Calculated properties

r2SCAN+D4 predicts that TaMoTe₄ (Pmn2₁, #31) has a bulk modulus of 45 GPa.
r2SCAN+rVV10 predicts that Bi₁₅Po₂O₁₆Cl₁₅ (P4mm, #99) has a bulk modulus of 52 GPa.
r2SCAN+rVV10 gives rock-salt PbPo a bulk modulus of 42 GPa.
DFT (r2SCAN) gives Nb₈Pd (I4/mmm, #139) a bulk modulus of 184 GPa.